DFT results

formula, symmetry, theory, hole density of states mass [m_e], effective density of valence states at 300 K [per cm³], distance to the next valence band [eV]
monoclinic In(NH3)(NH2)F2, No. 14, r2SCAN+rVV10, 4.1, 2.1e+20, 0.22
orthorhombic PbH4Se, No. 63, r2SCAN+rVV10, 2.4, 9.4e+19, 0.50